DFT results

tetragonal calcium rhodium nitride CaRhN (P42/mmc, no. 131); r²SCAN; elastic constant (C11): 372 GPa; elastic constant (C12): 62.3 GPa; elastic constant (C13): 67.0 GPa; elastic constant (C33): 83.5 GPa; elastic constant (C44): 39.3 GPa; elastic constant (C66): 32.3 GPa
orthorhombic copper manganese iridium sulfide CuMnIrS4 (Imma, no. 74); r²SCAN; elastic constant (C44): 48.5 GPa; elastic constant (C55): 43.2 GPa; elastic constant (C66): 40.7 GPa
monoclinic Cu2Ga2SeS3 (C2, no. 5); r²SCAN; elastic constant (C46): -0.9 GPa
Fe3Ni (Cmmm); r²SCAN; elastic constant (C11): 179 GPa; elastic constant (C12): 168 GPa; elastic constant (C13): 186 GPa; elastic constant (C22): 286 GPa; elastic constant (C23): 97.3 GPa; elastic constant (C33): 297 GPa
monoclinic C14H16N2 (P21/c, no. 14); r2SCAN+rVV10; elastic constant (C44): 6.4 GPa; elastic constant (C55): 6.6 GPa; elastic constant (C66): 10.0 GPa; elastic constant (C15): 0.5 GPa; elastic constant (C25): -0.6 GPa; elastic constant (C35): 4.0 GPa
hexagonal Ti2GeN (P63/mmc, no. 194); r²SCAN; elastic constant (C11): 262 GPa; elastic constant (C12): 119 GPa; elastic constant (C13): 137 GPa; elastic constant (C33): 317 GPa; elastic constant (C44): 132 GPa
brownmillerite-type Ca2FeGaO5; r2SCAN+U; elastic constant (C44): 72.6 GPa; elastic constant (C55): 59.5 GPa; elastic constant (C66): 67.8 GPa
monoclinic MoRhPt6 intermetallic (C2/m, no. 12); r²SCAN; elastic constant (C46): -0.5 GPa
tetragonal Ti4CoGa3 intermetallic (P4/mmm, no. 123); r²SCAN; elastic constant (C11): 198 GPa; elastic constant (C12): 78.5 GPa; elastic constant (C13): 108 GPa; elastic constant (C33): 187 GPa; elastic constant (C44): 90.0 GPa; elastic constant (C66): 73.0 GPa
monoclinic C4H2CsN3O4 (P21/c, no. 14); r2SCAN+rVV10; elastic constant (C11): 28.6 GPa; elastic constant (C12): 15.0 GPa; elastic constant (C13): 23.0 GPa; elastic constant (C22): 67.5 GPa; elastic constant (C23): 16.3 GPa; elastic constant (C33): 22.5 GPa
monoclinic tantalum trisulfide (C2/m, no. 12); r2SCAN+rVV10; elastic constant (C46): -7.7 GPa
MnCoIrSi (F-43m); r²SCAN; elastic constant (C11): 323 GPa; elastic constant (C12): 200 GPa; elastic constant (C44): 128 GPa
C7H4O2ClF (P-1); r2SCAN+rVV10; elastic constant (C24): 7.8 GPa; elastic constant (C25): -6.4 GPa; elastic constant (C26): 5.3 GPa; elastic constant (C34): 9.6 GPa; elastic constant (C35): -5.9 GPa; elastic constant (C36): -5.1 GPa
tetragonal nickel rhodium tantalum oxide NiRhTaO6 (P42nm, no. 102); r2SCAN+U and HSE06; elastic constant (C11): 255 GPa; elastic constant (C12): 179 GPa; elastic constant (C13): 155 GPa; elastic constant (C33): 372 GPa; elastic constant (C44): 102 GPa; elastic constant (C66): 190 GPa
CrPd6Te (P4/mmm); r²SCAN; elastic constant (C11): 199 GPa; elastic constant (C12): 135 GPa; elastic constant (C13): 138 GPa; elastic constant (C33): 185 GPa; elastic constant (C44): 56.3 GPa; elastic constant (C66): 57.7 GPa
Pt8Ag (I4/mmm); r²SCAN; elastic constant (C11): 355 GPa; elastic constant (C12): 180 GPa; elastic constant (C13): 216 GPa; elastic constant (C33): 318 GPa; elastic constant (C44): 86.7 GPa; elastic constant (C66): 52.1 GPa
orthorhombic silver chromium fluoride Ag2CrF5 (Immm, no. 71); r2SCAN+U; elastic constant (C11): 214 GPa; elastic constant (C12): 73.0 GPa; elastic constant (C13): 36.2 GPa; elastic constant (C22): 109 GPa; elastic constant (C23): 34.8 GPa; elastic constant (C33): 82.1 GPa
C8H24Br3N4O4Pd (C2); r2SCAN+rVV10; elastic constant (C46): -1.0 GPa
orthorhombic palladium dioxide (Cmce, no. 64); r2SCAN+rVV10 (remark: elastically unstable); elastic constant (C44): -10.0 GPa; elastic constant (C55): 34.7 GPa; elastic constant (C66): 113 GPa
tetragonal rubidium manganese fluoride Rb2MnF5 (P4/mmm, no. 123); r2SCAN+U; elastic constant (C11): 41.4 GPa; elastic constant (C12): 5.1 GPa; elastic constant (C13): 14.8 GPa; elastic constant (C33): 89.9 GPa; elastic constant (C44): 12.1 GPa; elastic constant (C66): 6.0 GPa
Sr6Cu(CN2)2N3 (P21/c); r²SCAN; elastic constant (C44): 30.5 GPa; elastic constant (C55): 24.2 GPa; elastic constant (C66): 23.4 GPa; elastic constant (C15): -6.9 GPa; elastic constant (C25): -2.2 GPa; elastic constant (C35): -4.0 GPa
monoclinic Ca2HgO2Cl2 (C2/m, no. 12); r²SCAN; elastic constant (C44): 29.4 GPa; elastic constant (C55): 14.1 GPa; elastic constant (C66): 9.9 GPa; elastic constant (C15): -17.4 GPa; elastic constant (C25): -1.2 GPa; elastic constant (C35): -8.4 GPa
monoclinic strontium cobalt molybdenum oxide Sr2CoMoO6 (P21/c, no. 14); r2SCAN+U; elastic constant (C44): 76.8 GPa; elastic constant (C55): 78.4 GPa; elastic constant (C66): 47.4 GPa; elastic constant (C15): 1.8 GPa; elastic constant (C25): -0.6 GPa; elastic constant (C35): 0.0 GPa
La4MgPd (F-43m); r²SCAN; elastic constant (C11): 59.9 GPa; elastic constant (C12): 30.2 GPa; elastic constant (C44): 18.8 GPa
C9H9FN2O (P-1); r2SCAN+rVV10; elastic constant (C11): 32.7 GPa; elastic constant (C12): 10.1 GPa; elastic constant (C13): 6.0 GPa; elastic constant (C22): 50.1 GPa; elastic constant (C23): 16.5 GPa; elastic constant (C33): 16.5 GPa
tetragonal FePt9Al2 intermetallic (P4/mmm, no. 123); r²SCAN; elastic constant (C11): 343 GPa; elastic constant (C12): 203 GPa; elastic constant (C13): 201 GPa; elastic constant (C33): 346 GPa; elastic constant (C44): 117 GPa; elastic constant (C66): 120 GPa
tetragonal strontium silver oxide Sr5Ag2O8 (I4/mmm, no. 139); r²SCAN; elastic constant (C11): 155 GPa; elastic constant (C12): 125 GPa; elastic constant (C13): 34.9 GPa; elastic constant (C33): 195 GPa; elastic constant (C44): 27.8 GPa; elastic constant (C66): 85.4 GPa
triclinic Sr2La2MgTi3O12 (P1, no. 1); r²SCAN; elastic constant (C44): 106 GPa; elastic constant (C55): 99.2 GPa; elastic constant (C66): 64.6 GPa; elastic constant (C14): 1.2 GPa; elastic constant (C15): -5.3 GPa; elastic constant (C16): -5.6 GPa
monoclinic hafnium zirconium nickel arsenide HfZr2Ni4As4 (Pm, no. 6); r²SCAN; elastic constant (C46): -1.2 GPa
Ba4PdAg3 (Pmm2); r²SCAN; elastic constant (C44): 15.1 GPa; elastic constant (C55): 12.2 GPa; elastic constant (C66): 14.1 GPa
tetragonal ruthenium sesquisilicide; r²SCAN; elastic constant (C11): 371 GPa; elastic constant (C12): 149 GPa; elastic constant (C13): 140 GPa; elastic constant (C33): 352 GPa; elastic constant (C44): 128 GPa; elastic constant (C66): 120 GPa
orthorhombic Ba2MgAl intermetallic (Imm2, no. 44); r²SCAN; elastic constant (C44): 9.2 GPa; elastic constant (C55): 18.2 GPa; elastic constant (C66): 15.7 GPa